crystal	symmetry	case	method	remark	result	observed
AgHg2GaS4	I-42m, No. 121	T/K = 300	r2SCAN meta-GGA	-	frequency below which heat is carried (50%) 29 cm-1; frequency below which heat is carried (90%) 216 cm-1	-
SrO	P63/mmc, No. 194	-	r2SCAN meta-GGA	-	energy above hull 86 meV/atom; cohesive energy 5.21 eV/atom; density 4.24 g/cm³	SrO (Fm-3m): cohesive energy 240 kcal/mol; SrO (rock salt, Fm-3m): density 4.99 g/cm³ (300 K, X-ray density)
Ir(001) bonded to Hf-ended SrHfO3(010)	-	-	r2SCAN+rVV10	this method failed a lab check: a work of adhesion's change between two substrates	work of separation 1.83 J/m²; work of adhesion (at most twice the metal's surface energy) 1.83 J/m²; contact angle 119 degrees	-
MgCN2	R-3m	electrons	HSE06+SOC	-	highest power factor over relaxation time (300 K) 14 ×10¹⁰ W/(m K² s); highest power factor over relaxation time (600 K) 39 ×10¹⁰ W/(m K² s); highest power factor over relaxation time (900 K) 70 ×10¹⁰ W/(m K² s)	-
NaNbO3/BaTiO3 on BaTiO3(001)	-	-	a dielectric-dependent hybrid+SOC	this method failed a lab check: barrier for electrons	electron barrier from the first layer into the second 0.183 eV	-
Ba3CaBi2O9	P-3m1, No. 164	mobile electrons	r2SCAN+SOC	The undoped crystal's own electrons and holes change the coefficient by 10 μV/K or more up to 10¹⁸ per cm³ at 600 K and up to 10¹⁹ at 900 K, and the second set's often at heavier doping and lower temperature too. Those values hang on the gap, and on giving electrons and holes the same relaxation time. r2SCAN usually makes a gap too narrow. HSE06 gives these bands a gap of 1.38 eV	Seebeck coefficient at 300 K (doping 1e+18 per cm³) -311 μV/K; Seebeck coefficient at 300 K (doping 1e+19 per cm³) -135 μV/K; Seebeck coefficient at 300 K (doping 1e+20 per cm³) -38 μV/K	-
Ta4Al5	I4/mmm, No. 139	-	r2SCAN meta-GGA	-	states at Fermi level with spin-orbit coupling 0.34 per eV per atom; cohesive energy with spin-orbit coupling 5.62 eV/atom	-
Lu3Ga5O12 garnet	-	Co in an interstitial position (Co_i)	the study of a defect (r2SCAN, against HSE06's band edges)	-	defect's formation energy in mid-gap, under the growth that favours it 2.98 eV; interstitial's formation energy in mid-gap, from its element 2.98 eV	-
CsCl	P63/mmc, No. 194	-	rMGGAC	-	calculated smallest direct gap 6.153 eV	CsCl (CsCl type, Pm-3m): band gap 8.3 eV (mostly low-temperature values)
LuNiGa5	P4/mmm	+4.5% biaxial strain in the (001) plane, other dimensions held	HSE12s	-	calculated band gap 0.00 eV	-
Y2ScRh3	Cmmm, No. 65	-	r2SCAN meta-GGA	-	interband ε2 (3 eV) 7.9; interband ε2 (5 eV) 10	-
KLi2I3	P-4m2, No. 115	-	r2SCAN+rVV10	-	quadrupole coupling size (Li) 0.010 MHz; highest NQR line (Li) 0.006 MHz	-
Y4Bi3	I-43d, No. 220	-	r2SCAN+rVV10	-	field gradient Vzz (Y) 0.67 ×10²¹ V/m²; field gradient's asymmetry (Y) 0.00; field gradient Vzz (Bi) 15.3 ×10²¹ V/m²; field gradient's asymmetry (Bi) 0.00; quadrupole coupling size (Bi) 156 MHz; highest NQR line (Bi) 26.1 MHz	-
YPd2Ge	Pnma, No. 62	-	r2SCAN meta-GGA	-	nearest neighbours (Pd–Ge) 2.52 Å; nearest neighbours (Y–Ge) 3.00 Å	-
Sn2SO2	Cm, No. 8	-	r2SCAN+rVV10	-	volume 19.0 Å³/atom	-
NaRa2O6At	Fm-3m, No. 225	neutral O vacancy defect (Vac_O), simulation box of 30 atoms	GAM	-	calculated widest gap near the Fermi level 1.130 eV; calculated gap between filled and empty levels 0.249 eV	-
Nb3Co4Ga2	P-3m1, No. 164	-	r2SCAN meta-GGA	-	electrons per atom (filled shells, Ga 4p) 2.6; band centre from the Fermi level (filled shells, Ga 4p) -3.60 eV	-
Cu2WO4	P-1, No. 2	mobile electrons	HSE06+SOC	The electrons are so heavy that they may hop rather than move in bands, which the calculation assumes	highest power factor over relaxation time (300 K) 7.0 ×10¹⁰ W/(m K² s); highest power factor over relaxation time (600 K) 10 ×10¹⁰ W/(m K² s); highest power factor over relaxation time (900 K) 11 ×10¹⁰ W/(m K² s)	-
ThMn2Ga2	I4/mmm, No. 139	-	r2SCAN meta-GGA	-	net moment 0.00 μB/atom	-
Mg5PdAu6	Immm	-	r2SCAN meta-GGA	-	elastic constant (C44) 63.8 GPa; elastic constant (C55) 8.5 GPa; elastic constant (C66) 59.8 GPa	-
Tl2Hg3S4	C2/c	-	r2SCAN+rVV10	-	mean electron mass 0.36 m_e	-
BaMg2P2O8	P-3, No. 147	-	MACE-MPA-0 (machine-learned potential)	-	bulk modulus 63 GPa	-
Hf4C2AsSe	P-6m2	-1.5% biaxial strain in the (0001) plane	r2SCAN meta-GGA	-	volume 15.4 Å³/atom	-
4H-AlN	-	-	r2SCAN meta-GGA	-	hydrostatic piezoelectric coefficient 0.3 pC/N; least principal strain coefficient in a field along the polar axis -1.2 pC/N; largest piezoelectric shear coefficient 3.7 pC/N; largest coupling of a shear thickness vibration 2.8 %	-